* monoclinic SrGeS3 (C2/m, No. 12): r2SCAN+rVV10 energy above the convex hull 37 meV/atom, cohesive energy Ec 4.29 eV per atom, theoretical density 3.54 g/cc
* monoclinic Ca3Fr2I8 (C2/m, No. 12): r2SCAN+rVV10 energy above the convex hull 51 meV/atom, theoretical density 4.03 g/cc, heat of formation with spin-orbit effects included -1.768 eV per atom